DFT results

formula & symmetry & functional & result \\
\hline
Ge3 Sn1 & P3m1 & PBE & volume of the conventional unit cell 107.5 Å³; number of formula units Z 1 \\
Cd3 Ga1 O4 & Pmn2$_{1}$ & HSE06 & volume of the conventional unit cell 242.9 Å³; number of atoms in the cell 16; volume per atom 15.18 Å³ \\
Cd2Hg3S3Se2 & Imm2 & r2SCAN+D3(BJ)-ATM & volume of the conventional unit cell (20 atoms) 536.0 Å³ \\
C$_{9}$H$_{6}$F$_{3}$NOS & P2$_{1}$ & r2SCAN+rVV10 & volume of the conventional unit cell (42 atoms) 455.7 Å³ \\